Simulation summary

At the r2SCAN level, Li3YCl6 (R3) shows a conventional cell volume (hexagonal axes) of 650.4 Å³ and a number of formula units Z of 3.
According to rev-vdW-DF2, Ba1 In2 Sr1 Zn2 (P-3m1, trigonal) has a volume of the conventional unit cell (6 atoms) of 172.4 Å³.
According to r²SCAN+rVV10, Br2 Cu1 O2 Rb4 (Ibam, orthorhombic) has a unit cell volume of 1035 Å³, a number of formula units Z of 4 and a volume per atom of 28.74 Å³.
According to r²SCAN+D3(BJ), CaMgP2Te6 (R3) has a volume of the conventional unit cell (hexagonal axes) of 942.2 Å³ and a number of formula units Z of 3.
At the r2SCAN level, Ag1 Si1 Sr1 (P63/mmc, hexagonal) shows a unit cell volume (Z = 2) of 151.1 Å³.
At the PBEsol level, Li10 P2 Se12 Si1 (P42mc, tetragonal) shows a cell volume of 1081 Å³ and a number of atoms in the cell of 50.
At the optB88-vdW level, TiSSe (P3m1) shows a volume of the conventional unit cell (Z = 1) of 62.30 Å³ and a volume per atom of 20.77 Å³.
According to r2SCAN, scandium disilicide (Cmcm, orthorhombic) has a cell volume V of 201.9 Å³, a number of atoms in the cell of 12 and a volume per atom of 16.82 Å³.
At the PBEsol level, Ni1 Pd1 Si2 (Pmmn, orthorhombic) shows a cell volume V (Z = 2) of 101.7 Å³.
At the LDA level, HgZnSi2P4 (I-4) shows a conventional cell volume of 314.1 Å³ and a number of formula units Z of 2.
At the PET-MAD-S 1.6 (machine-learned potential) level, Ba2 F1 N2 (C2/c, monoclinic) shows a conventional cell volume (20 atoms) of 428.0 Å³.
According to PBEsol, Zn6GaAl (Amm2) has a volume of the unit cell of 712.6 Å³, a number of atoms in the cell of 48 and a volume per atom of 14.85 Å³.
At the r²SCAN+rVV10 level, K1 S3 Ta1 (Pnma, orthorhombic) shows a cell volume V (20 atoms) of 459.2 Å³.
At the HSE06+D3 level, C6H6N2O2 (Pna21) shows a conventional cell volume of 588.9 Å³, a number of atoms in the cell of 64 and a volume per atom of 9.201 Å³.
According to r²SCAN+D4, 2H-TaS2 (P63/mmc) has a cell volume of 118.8 Å³ and a number of formula units Z of 2.
According to r2SCAN, O9 Sn1 Sr2 Zr3 (P4/mmm, tetragonal) has a conventional cell volume (Z = 1) of 214.4 Å³.